Simulation summary

- Ag2PuBr6 in P21/c: r2SCAN+rVV10 magnetic moment per formula unit 4.00 μB
- CaCoF4 in C2/c: r²SCAN total magnetic moment per formula unit 0.00 μB
- C15 LaRh$_{2}$ in Fd$\bar{3}$m: r²SCAN total spin moment per formula unit 0.00 μB
- Ti$_{2}$AuZnSb$_{3}$ (titanium gold zinc antimonide) in P4$_{2}$/mmc: r2SCAN+rVV10 (remark: the magnetic order is undecided) total magnetic moment per formula unit 0.08 μB
- orthorhombic gadolinium manganite: PBE total spin moment 3.0 μB/formula unit
- MnWP2 in P63/mmc: PBEsol+SOC (remark: other calculations of this phase find no net moment) net magnetic moment 1.52 μB per formula unit
- Co3Ga4 in Amm2: r²SCAN magnetic moment 0.00 μB/formula unit
- ScTi$_{4}$N$_{5}$ (scandium titanium nitride) in R$\bar{3}$m: r²SCAN total spin moment 0.00 μB/formula unit
- Zn$_{2}$Be$_{8}$PoTe$_{9}$ in Pm: r2SCAN+rVV10 magnetic moment per formula unit 0.00 μB
- Mo-Pt-Ag-Al compound MoPtAgAl in F$\bar{4}$3m: LDA (VWN) (remark: another spin order may be lower) magnetic moment 0.83 μB/formula unit
- V2CoNiSi2 in P-4m2: BLYP (remark: another spin order may be lower) magnetic moment 0.86 μB/formula unit
- defect pyrochlore thallium niobate: r²SCAN magnetic moment 0.00 μB per formula unit
- Ti3Co2Ga3 in P-4m2: r²SCAN total magnetic moment 1.05 μB/formula unit
- CaPd4Ge2 in P42/mnm: r²SCAN total magnetic moment per formula unit 0.00 μB
- BaSr$_{2}$LaRuZnO$_{8}$ in Amm2: HLE16 (remark: another spin order may be lower) total spin moment per formula unit 3.00 μB
- Mg-Gd-Ni compound MgGdNi$_{4}$ in F$\bar{4}$3m: PBEsol total magnetic moment 6.80 μB per formula unit